DFT results

r2SCAN run on YbYSn4 in Amm2 finished: total magnetic moment = 0.00 μB/formula unit
r2SCAN run on Bi2RuFeO6 in R3 (remark: not the ground state) finished: magnetic moment = 4.87 μB/formula unit